First-principles data

intermetallic LaY₅Ag₄ [P4/mmm, tetragonal] by r2SCAN → K_0 55 GPa